First-principles data

monoclinic GeTe3S (space group #8); rev-vdW-DF2; volume of the unit cell 578.9 Å³; number of formula units Z 4
Nb2Ti3V4 (space group P-3m1); r2SCAN+SOC; cell volume 140.4 Å³; number of atoms in the cell 9
monoclinic Ca2ScNbO6 (space group #12); DFT (r2SCAN); unit cell volume 246.4 Å³; number of atoms in the cell 20
cubic Li2LaRuO6 (space group #225); DFT-PBEsol; unit cell volume 583.2 Å³; number of atoms in the cell 40
LuZnNO (space group P4/mmm); hybrid DFT (HSE06); volume of the unit cell 48.08 Å³; number of formula units Z 1
orthorhombic zirconium disulfide (ZrS2) (space group #29); DFT-PBEsol; unit cell volume 233.4 Å³; number of atoms in the cell 12; volume per atom 19.45 Å³
tetragonal Cd2OS (space group #122); hybrid DFT (HSE06); volume of the unit cell 325.0 Å³; number of atoms in the cell 16; volume per atom 20.31 Å³
Ag2Te (space group P63/mmc); DFT (LDA); conventional cell volume (Z = 2) 139.4 Å³
GaYN2 (space group P-4m2); PET-OMat-S (machine-learned potential); unit cell volume (Z = 1) 59.81 Å³; volume per atom 14.95 Å³
VTiO4 (space group Cmmm); PET-OMat-S (machine-learned potential); unit cell volume (Z = 2) 126.1 Å³
CaEu2TaO6 (space group P21/c); DFT (r2SCAN); unit cell volume (20 atoms) 273.2 Å³
AgMo (space group P4/nmm); DFT (LDA); unit cell volume 62.78 Å³; number of formula units Z 2; volume per atom 15.70 Å³
fcc calcium (space group #225); HSE06+D3; unit cell volume 163.7 Å³; number of atoms in the cell 4
monoclinic Cu2PbZrTe4 (space group #6); PET-OMat-S (machine-learned potential); conventional cell volume (8 atoms) 223.9 Å³; volume per atom 27.99 Å³
hexagonal KHgAs (space group #194); DFT (r2SCAN); cell volume V 179.3 Å³; number of atoms in the cell 6
tetragonal Zr8Ru3Zn (space group #123); DFT (r2SCAN); volume of the conventional unit cell (12 atoms) 232.9 Å³; volume per atom 19.41 Å³
trigonal GeSi3C3Sn (space group #156); DFT (LDA); unit cell volume (Z = 1) 108.7 Å³
trigonal Hf2ZrNb3N6 (space group #156); DFT (LDA); volume of the unit cell (Z = 1) 129.6 Å³
Cu3Au-type VPt3; MEAM (force field); conventional cell volume (Z = 1) 57.72 Å³
rhombohedral NaLaIn2Cl6 (space group #146); r2SCAN+rVV10; unit-cell volume (hexagonal axes, 30 atoms) 910.5 Å³
cubic cadmium telluride (CdTe) (space group #220); r2SCAN+rVV10; cell volume V 801.4 Å³; number of formula units Z 12
cubic ZrCo4Al (space group #216); DFT (r2SCAN); cell volume V 312.5 Å³; number of formula units Z 4
trigonal Cd6Hg2Se5Te3 (space group #156); DFT (r2SCAN); unit cell volume 502.3 Å³; number of formula units Z 1
Na3Pd (space group I4/mmm); MACE-MPA-0 (machine-learned potential); cell volume V 185.9 Å³; number of formula units Z 2; volume per atom 23.24 Å³